Simulation summary

Compound & Symmetry & Method & Result & experiment \\
\hline
tetragonal TlGaAs$_2$ & #122 & r2SCAN+rVV10 & mass density 6.77 g/cm3; energy relative to competing phases 57 meV per atom; atomization energy per atom 3.04 eV/atom; D(E$_F$) 0.00 per eV per atom & - \\
Sr2BiF & P21/c & r²SCAN & mass density 5.35 g/cm3; energy relative to competing phases 17 meV per atom; atomization energy per atom 3.98 eV/atom & - \\
monoclinic Na$_3$Cu$_2$As$_2$ & #6 & r²SCAN & mass density 3.50 g/cm3; energy relative to competing phases 141 meV per atom; atomization energy per atom 2.68 eV/atom; D(E$_F$) 0.55 per eV per atom & - \\
Na2Ta2O5F2 & Ima2 & r²SCAN & mass density 5.98 g/cm3; energy relative to competing phases 24 meV per atom; atomization energy per atom 6.14 eV/atom & Na2Ta2O5F2 (β, C2/m): density 6.02 g/cm³ (direct density measurement) \\